Q: What does DFT-HSE06 give for ZrNbAlC (zirconium niobium aluminum carbide) [P-3m1]?
A: The cell volume (Z = 2) is 125.9 Å³.

Q: What does DFT-r2SCAN give for NpPSe [P4/nmm]?
A: The cell volume (Z = 2) is 130.9 Å³ and the volume per atom is 21.82 Å³.

Q: What does CHGNet 0.3.0 (machine-learned potential) give for KMoOsO6 [P-31c]?
A: The cell volume is 285.1 Å³ and the number of atoms in the cell is 18.

Q: What does DFT-r2SCAN give for SrP$_5$ (strontium phosphide) [P2$_1$/m]?
A: The cell volume (Z = 2) is 272.4 Å³ and the volume per atom is 22.70 Å³.